HSE06 momentum matrix elements and transition energies predicts that the Hg impurity in Al12Ga20In4N36 has a radiative electron capture coefficient of 0.478 10⁻¹³ cm³/s.